First-principles data

* a-La<sub>0.9</sub>Ti<sub>0.1</sub>O<sub>1.55</sub>/4H-SiC insulator-semiconductor interface: dielectric-dependent PBE0 (remark: a learned potential made the glass) theoretical band-gap energy of the gate insulator 5.115 eV
* amorphous Al0.8Si0.2O1.6 on InSb: dielectric-dependent PBE0 (remark: a learned potential made the glass; this method failed its lab check) theoretical band-gap energy of the gate insulator 7.533 eV
* a-Tm<sub>2</sub>Zr<sub>2</sub>O<sub>7</sub>/4H-SiC insulator-semiconductor interface: dielectric-dependent PBE0 (remark: a learned potential made the glass; 4f levels left out) theoretical band-gap energy of the gate insulator 5.835 eV
* a-TiO<sub>2</sub>/GaP insulator-semiconductor interface: dielectric-dependent PBE0 (remark: a learned potential made the glass; this method failed its lab check) theoretical band-gap energy of the gate insulator 4.660 eV
* amorphous Ti0.9Ta0.1O1.76N0.2 on 4H-SiC: dielectric-dependent PBE0 (remark: a learned potential made the glass) theoretical band-gap energy of the gate insulator 4.018 eV
* a-Al<sub>2</sub>O<sub>3</sub>/AlGaAs<sub>2</sub> insulator-semiconductor interface: dielectric-dependent PBE0 (remark: a learned potential made the glass; this method failed its lab check) theoretical band-gap energy of the gate insulator 7.250 eV